DFT results

* Cu2CaSnSe3S in Cm: PBEsol shear modulus (Hill average) 9.84 GPa, Young's modulus (Hill average) 27.91 GPa, Poisson's ratio (Hill average) 0.418, longitudinal speed of sound in a polycrystal 3.830 km/s, transverse speed of sound in a polycrystal 1.438 km/s
* RbLiRhF6 in P312, No. 149: SevenNet-0 (machine-learned potential) shear modulus (Hill average) 10.62 GPa, Young's modulus (Hill average) 28.02 GPa, elastic constant C11 43.39 GPa, elastic constant C12 22.20 GPa, elastic constant C13 15.91 GPa, elastic constant C33 38.46 GPa
* ZrInAl2 in P4/mmm: MACE-MPA-0 (machine-learned potential) shear modulus (Hill average) 46.50 GPa, Young's modulus (Hill average) 119.5 GPa, elastic constant C11 129.0 GPa, elastic constant C12 69.03 GPa, elastic constant C13 71.04 GPa, elastic constant C33 154.4 GPa
* MgMoO4 (magnesium molybdate) in I4_1/a, No. 88: PBEsol shear modulus (Hill average) 14.33 GPa, Young's modulus (Hill average) 41.08 GPa, elastic constant C11 173.1 GPa, elastic constant C12 71.00 GPa, elastic constant C13 78.49 GPa
* BaTaRhO6 in P312, No. 149: PBEsol shear modulus (Hill average) 34.55 GPa, Young's modulus (Hill average) 92.43 GPa, elastic constant C11 182.4 GPa, elastic constant C12 95.50 GPa, elastic constant C13 62.37 GPa, elastic constant C33 103.0 GPa
* Hg3S2Se in R3m, on the lattice of Cd3S2Se: PBEsol shear modulus (Hill average) 13.55 GPa, Young's modulus (Hill average) 37.97 GPa, elastic constant C11 83.85 GPa, elastic constant C12 58.37 GPa, elastic constant C13 49.78 GPa, elastic constant C33 94.75 GPa
* ordered Rb0.8K0.2H in R-3m, No. 166: BEEF-vdW shear modulus (Hill average) 8.88 GPa, Young's modulus (Hill average) 21.21 GPa, elastic constant C11 22.99 GPa, elastic constant C12 5.60 GPa, elastic constant C13 5.99 GPa
* TiRhPt in Imm2, No. 44: PET-OMAD-S (machine-learned potential) shear modulus (Hill average) 69.44 GPa, Young's modulus (Hill average) 188.7 GPa, Poisson's ratio (Hill average) 0.359, longitudinal speed of sound in a polycrystal 4.890 km/s, transverse speed of sound in a polycrystal 2.294 km/s, elastic Debye temperature 315.2 K
* post-perovskite CaPtO3: MACE-MPA-0 (machine-learned potential) shear modulus (Hill average) 65.42 GPa, Young's modulus (Hill average) 170.8 GPa, Poisson's ratio (Hill average) 0.305, longitudinal speed of sound in a polycrystal 5.412 km/s, transverse speed of sound in a polycrystal 2.864 km/s, elastic Debye temperature 418.8 K
* Ag2HgGeS2Se2 in Fmm2, No. 42: PBEsol shear modulus (Hill average) 15.80 GPa, Young's modulus (Hill average) 43.59 GPa, Poisson's ratio (Hill average) 0.379, longitudinal speed of sound in a polycrystal 3.637 km/s, transverse speed of sound in a polycrystal 1.606 km/s, elastic Debye temperature 186.9 K
* Mn2Fe5Ni7 in P4/mmm, No. 123: MACE-MPA-0 (machine-learned potential) shear modulus (Hill average) 81.40 GPa, Young's modulus (Hill average) 206.4 GPa, elastic constant C11 256.4 GPa, elastic constant C12 40.68 GPa, elastic constant C13 123.0 GPa, elastic constant C33 274.1 GPa
* La2Al2Se3S in Pm, No. 6: PET-OMat-S (machine-learned potential) shear modulus (Hill average) 34.38 GPa, Young's modulus (Hill average) 85.15 GPa, highest zone-centre vibration of the computed cell 329.5 cm⁻¹, Poisson's ratio (Hill average) 0.238, longitudinal speed of sound in a polycrystal 4.375 km/s, transverse speed of sound in a polycrystal 2.564 km/s
* CsRbBi2F8 in C2, No. 5: PBEsol shear modulus (Hill average) 20.15 GPa, Young's modulus (Hill average) 52.79 GPa, Poisson's ratio (Hill average) 0.310, longitudinal speed of sound in a polycrystal 3.556 km/s, transverse speed of sound in a polycrystal 1.867 km/s
* W8CoNi in P4/n, No. 85, superlattice, 2/2 stacking: EAM (force field) shear modulus (Hill average) 118.4 GPa, Young's modulus (Hill average) 303.0 GPa, Poisson's ratio (Hill average) 0.280, longitudinal speed of sound in a polycrystal 4.738 km/s, transverse speed of sound in a polycrystal 2.621 km/s, elastic Debye temperature 350.1 K
* Co2Sn3Pb in Pn-3m, No. 224: PET-OMat-S (machine-learned potential) shear modulus (Hill average) 27.55 GPa, Young's modulus (Hill average) 73.97 GPa, elastic constant C11 135.2 GPa, elastic constant C12 49.76 GPa, elastic constant C44 20.39 GPa, Poisson's ratio (Hill average) 0.342
* InSiTe3 in C2/m: rVV10 shear modulus (Hill average) 12.51 GPa, Young's modulus (Hill average) 32.35 GPa, Poisson's ratio (Hill average) 0.293
* SbCl3 (antimonous chloride) in P-31m, No. 162: rVV10 shear modulus (Hill average) 5.69 GPa, Young's modulus (Hill average) 14.87 GPa, elastic constant C11 27.07 GPa, elastic constant C12 13.79 GPa, elastic constant C13 4.90 GPa
* KNa2Au3BiSb in R3m, No. 160: LDA shear modulus (Hill average) 17.46 GPa, Young's modulus (Hill average) 44.96 GPa, elastic constant C11 62.62 GPa, elastic constant C12 33.19 GPa, elastic constant C13 20.92 GPa, elastic constant C33 48.57 GPa
* Mg2ZnCdO4 in P1, No. 1, P1 ordering: SevenNet-0 (machine-learned potential) shear modulus (Hill average) 57.48 GPa, Young's modulus (Hill average) 152.6 GPa, highest zone-centre vibration of the computed cell 524.7 cm⁻¹, energy relative to the C2/m order 0.132 meV/atom, Poisson's ratio (Hill average) 0.327, longitudinal speed of sound in a polycrystal 6.344 km/s
* Ga2AsBi in I-42d: PET-OMat-S (machine-learned potential) shear modulus (Hill average) 27.65 GPa, Young's modulus (Hill average) 68.46 GPa, elastic constant C11 69.45 GPa, elastic constant C12 30.89 GPa, elastic constant C13 30.90 GPa, elastic constant C33 67.58 GPa
* CdMnSi in P4/nmm, on the lattice of MgMnSi: HSE06 (remark: doubtful) shear modulus (Hill average) 37.68 GPa, Young's modulus (Hill average) 74.54 GPa, elastic constant C11 80.64 GPa, elastic constant C12 -3.69 GPa, elastic constant C13 -6.82 GPa, elastic constant C33 92.45 GPa
* Co2NiPd3 in P3m1: EAM (force field) shear modulus (Hill average) 53.55 GPa, Young's modulus (Hill average) 145.4 GPa, elastic constant C11 262.4 GPa, elastic constant C12 154.4 GPa, elastic constant C13 113.9 GPa, elastic constant C33 251.2 GPa
* NbFeCo4 in F-43m, No. 216: PET-OMat-S (machine-learned potential) shear modulus (Hill average) 64.86 GPa, Young's modulus (Hill average) 172.8 GPa, elastic constant C11 246.2 GPa, elastic constant C12 133.4 GPa, elastic constant C44 71.22 GPa, Poisson's ratio (Hill average) 0.332
* ScZrSnC in P-3m1, No. 164: PET-OMat-S (machine-learned potential) shear modulus (Hill average) 67.49 GPa, Young's modulus (Hill average) 166.1 GPa, elastic constant C11 198.2 GPa, elastic constant C12 57.20 GPa, elastic constant C13 53.97 GPa, elastic constant C33 196.8 GPa
* LiPtSn in F-43m, No. 216: MACE-MPA-0 (machine-learned potential) shear modulus (Hill average) 12.64 GPa, Young's modulus (Hill average) 35.60 GPa, elastic constant C11 80.93 GPa, elastic constant C12 56.49 GPa, elastic constant C44 12.93 GPa, Poisson's ratio (Hill average) 0.408
* ordered Mg0.8Cd0.2O in C2/m, No. 12: PBEsol shear modulus (Hill average) 96.90 GPa, Young's modulus (Hill average) 240.3 GPa, Poisson's ratio (Hill average) 0.240, longitudinal speed of sound in a polycrystal 7.730 km/s, transverse speed of sound in a polycrystal 4.522 km/s
* Cu3Si2 in R-3m: PET-OMAD-S (machine-learned potential) shear modulus (Hill average) 36.35 GPa, Young's modulus (Hill average) 99.74 GPa, elastic constant C11 148.0 GPa, elastic constant C12 111.0 GPa, elastic constant C13 103.5 GPa, elastic constant C33 271.6 GPa
* ordered Mn3Si0.75Ge0.25 in Pm-3m, No. 221: MACE-MPA-0 (machine-learned potential) shear modulus (Hill average) 80.01 GPa, Young's modulus (Hill average) 203.5 GPa, highest zone-centre vibration of the computed cell 317.9 cm⁻¹, energy of mixing from Mn3Ge and Mn3Si in the Fm-3m structure 4.126 meV/atom, Poisson's ratio (Hill average) 0.272, longitudinal speed of sound in a polycrystal 5.794 km/s
* RuTi2O6 in P312: SevenNet-l3i5 (machine-learned potential) shear modulus (Hill average) 68.41 GPa, Young's modulus (Hill average) 185.4 GPa, elastic constant C11 320.0 GPa, elastic constant C12 179.9 GPa, elastic constant C13 169.0 GPa, elastic constant C33 259.8 GPa
* Sc4TeS3Se in P-1, No. 2: MACE-MPA-0 (machine-learned potential) shear modulus (Hill average) 39.54 GPa, Young's modulus (Hill average) 97.06 GPa, highest zone-centre vibration of the computed cell 290.2 cm⁻¹, energy of mixing from Sc4Te4Se and Sc4S4Se in the C2/m structure 11.19 meV/atom, Poisson's ratio (Hill average) 0.227, longitudinal speed of sound in a polycrystal 5.211 km/s
* HgZn5S4Te2 in Cm, No. 8: PBEsol shear modulus (Hill average) 25.78 GPa, Young's modulus (Hill average) 68.03 GPa, Poisson's ratio (Hill average) 0.319, longitudinal speed of sound in a polycrystal 4.200 km/s, transverse speed of sound in a polycrystal 2.164 km/s
* ordered Al0.5Ga0.5Se in Cm, No. 8: PET-OMat-S+D3(BJ) (machine-learned potential) shear modulus (Hill average) 15.31 GPa, Young's modulus (Hill average) 38.24 GPa, Poisson's ratio (Hill average) 0.249